Simulation summary

LaSiO3F (P-62c, #190) by DFT-r2SCAN -> mean vibrational wavenumber of the La sublattice 136 cm⁻¹, mean vibrational wavenumber of the Si sublattice 589 cm⁻¹, mean vibrational wavenumber of the O sublattice 485 cm⁻¹, mean vibrational wavenumber of the F sublattice 271 cm⁻¹
Pca21 ZrO2(100) on I41/a CaZnF4(001) by r²SCAN+rVV10 -> W_sep 2.09 J/m2, shortest interatomic distance across the interface 2.02 Å, interface dipole barrier -0.15 eV
amorphous Al68P14Si11B7 oxide by r²SCAN+rVV10 (remark: a learned potential made the glass) -> ρ 2.78 g cm⁻³
Ag2PbSeS (I4cm) by r²SCAN+rVV10 -> effective mass of conduction electrons within the a–b plane 0.16 m_e, m_e*[001] 0.40 m_e
Mo (100) [Im-3m] deposited on LiF (100) [Fm-3m] by r²SCAN+rVV10 with HSE06 band edges (remark: this method failed a lab check: a barrier's change between two metals on one substrate) -> Schottky barrier to the conduction band 4.54 eV, Schottky barrier to the valence band 7.31 eV
ScZr2Ru3 (P4/mmm), (100) surface, ending in ScZr2 over 3 Ru by DFT-r2SCAN -> work function φ 3.79 eV
Cu2InO4 (C2/m, #12) by DFT-r2SCAN -> net spin moment 0.00 μB/atom
TiNb2 (Cmmm, #65) by PBEsol+DMFT -> highest long-lived on-site d-electron moment in the paramagnetic (PM) phase 0.239 μB, largest unscreened (instantaneous) d-shell local moment 1.777 μB, QP mass enhancement 1.170
CaMn8S16 (P-3m1, #164), at 600 K by r²SCAN+rVV10 -> size of cubic forces relative to harmonic forces in per cent for classical thermal motion 28, percentage share of four-phonon interactions in the scattering of heat-conducting phonons 7, percentage contribution of tunneling to thermal conductivity 15
TiPd3Sn (Cmcm), 119Sn Mössbauer spectrum by DFT-r2SCAN -> isomeric shift of Sn referred to CaSnO3 or SnO2 1.32 mm/s, quadrupole splitting (QS) at the Sn site -0.22 mm/s, tin electric field gradient (V_zz) 2.60 ×10²¹ V/m², (V_xx − V_yy)/V_zz at the Sn site 0.38
Hf2ZnC (P63/mmc, #194) by DFT-PBEsol -> lowest Γ-point phonon frequency excluding acoustic modes (imaginary reported as negative) 32.97 cm⁻¹, phonon-limited in-plane resistivity ρ_ab at 300 K 32.02 micro-ohm cm, ρ_ph(300 K) along c 131.0 micro-ohm cm, electron-phonon coupling parameter 0.657, conduction-electron mean free path at 300 K 3.688 nm
Pnma PtGe(011) on Pbam Pb3O4(110) by r²SCAN+rVV10 -> shortest interatomic distance across the interface 1.78 Å, interface dipole barrier 0.90 eV